VSc2MgO6 [P1] | r2SCAN+U | formation energy -3.3 eV atom⁻¹
Sr2MgBi2 [Cmc21], electrons | r2SCAN with spin–orbit coupling (remark: The undoped crystal's own electrons and holes change the coefficient by 10 μV/K or more up to 10¹⁸ per cm³ at 600 K and up to 10¹⁹ at 900 K, and the second set's often at heavier doping and lower temperature too. Those values hang on the gap, and on giving electrons and holes the same relaxation time. r2SCAN usually makes a gap too narrow. HSE06 gives these bands a gap of 0.47 eV) | (S²σ/τ)_max at room temperature 4.6 ×10¹⁰ W/(m K² s) | (S²σ/τ)_max at T = 600 K 11 ×10¹⁰ W/(m K² s) | (S²σ/τ)_max at T = 900 K 20 ×10¹⁰ W/(m K² s)
EuKS2 [R-3m] | r2SCAN+rVV10 | C_abs/V of a small sphere in water (400–700 nm) 5.7 μm²/μm³ | C_abs/V of a small sphere in water (700–1350 nm) 6.1 μm²/μm³
Li2GdZn9 [C2/m] | PBE+U | formation energy -0.2 eV atom⁻¹
Sr3Ba5 [Cmmm] | r²SCAN | average Bader volume per Ba atom 58.6 Å^3 | average Bader volume per Sr atom 65.5 Å^3
La3Hf [I4/mmm] | r²SCAN (remark: metallic, and in good metals electrons carry most of the heat) | bulk-to-shear modulus ratio 1.71 | longitudinal elastic wave velocity (vl) 2.89 km s⁻¹ | shear wave velocity 1.66 km s⁻¹ | average sound velocity 1.84 km s⁻¹ | TD 173 K | minimum lattice thermal conductivity κ_min 0.34 W m-1 K-1
BiGaCo2Nb2 [I-42d] | HSE06 | volume per atom 17 Å³/atom
W2HfVS8 [Pmm2], 1 + 1 superlattice | r2SCAN+rVV10 (remark: doubtful: the average over energy may be far from the value at the Fermi level itself, and can even change the other way) | N(E) within ~0.4 eV of EF 0.459 states/eV per atom
Zn3Rh4Si [I4/mmm] | r²SCAN | Rh–Si nearest-neighbor distance 2.53 angstrom | Rh–Zn nearest-neighbor distance 2.53 angstrom
Cr2Mn2Fe2GeSi [P-4m2] | r²SCAN | interband ε2 at 0.5 eV 30 | interband ε2 at 0.75 eV 23 | interband ε2 at 1 eV 27 | interband ε2 at 1.25 eV 30 | interband ε2 at 1.5 eV 37 | interband ε2 at 2 eV 29
Zn5AlSeTe5 [Aem2], middle pair | PBEsol (remark: doubtful) | pair interaction energy (negative = attractive) 0.065 eV
Cr12BP3 [P1] | r²SCAN | electric field gradient Vzz at B -0.43 ×10²¹ V/m² | boron electric field gradient (EFG) asymmetry parameter 0.28 | magnitude of the B quadrupole coupling constant 0.419 MHz | highest B NQR frequency 0.212 MHz
ZrDyP2 [R-3m] | r²SCAN | formation energy -1.7 eV atom⁻¹
C14H8CuN6O2 [P-1] | r2SCAN+rVV10 | effective density of states in the valence band at room temperature 3.2e+20 cm⁻³ | splitting between the top valence band and the next same-spin band 0.74 eV | splitting between the highest spin-up and highest spin-down valence states 0.72 eV
V3AsO9 [Cc] | r²SCAN | distance to the convex hull 29 meV per atom | cohesive energy Ec 5.48 eV atom⁻¹ | density 2.62 g/cc
Ho3Cu4Ge4 [Immm] | r²SCAN | C_abs/V of a small sphere in water (400–700 nm) 11 μm²/μm³ | C_abs/V of a small sphere in water (700–1350 nm) 5.1 μm²/μm³